HISS run on ordered SnS₀.₈Te₀.₂ [No. 166] finished: volume per atom = 26 A^3/atom